{"formula": "Zr4NiN2", "sg": "Cmcm", "xc": "r2SCAN meta-GGA", "atomic volume [Å^3/atom]": 15.1}